Computed values

Calculations on trigonal KZr3C2O2 (P3m1, trigonal) with DFT-PBEsol yield a total spin moment of 0.00 μB/formula unit.

Calculations on cubic Fe4CoIr3 intermetallic (Im-3m, cubic) with DFT-r2SCAN yield a total spin moment of 17.72 μB/formula unit.

Calculations on monoclinic iron cobalt germanide (Fe6CoGe) (C2/m, monoclinic) with DFT-HSE06 (remark: another spin order may be lower) yield a total spin moment of 19.01 μB/formula unit.

Calculations on wolframite-type NiMoO4 with PBEsol+SOC (remark: other calculations of this phase find no net moment) yield a total spin moment of 2.00 μB/formula unit.